DFT results

Ca₂Pd₆Be (space group Fm3̄m) | linear response in r²SCAN | EPC constant λ (r2SCAN, SOC-corrected where applicable): 0.13